{"formula": "CeEuPt2Ge4", "sg": "Amm2", "xc": "r²SCAN", "electrons per atom (filled shells, Ce 5d)": 2.1, "band centre from the Fermi level (filled shells, Ce 5d) [eV]": -2.66, "electrons per atom (filled shells, Ce 4f)": 1.2, "band centre from the Fermi level (filled shells, Ce 4f) [eV]": -0.37, "electrons per atom (filled shells, Eu 5d)": 1.8, "band centre from the Fermi level (filled shells, Eu 5d) [eV]": -3.33}